Computed values

Calculations on CsTlRu2O8 (space group C2/m) with HSE yield a calculated smallest direct gap of 0.79 eV.

Calculations on Y2HfO5 (space group Pnma) with HSE yield a calculated smallest direct gap of 5.32 eV, a calculated band gap with SOC of 5.32 eV, a ρ_calc of 6.63 g/cm3 and an energy relative to competing phases of 36 meV per atom.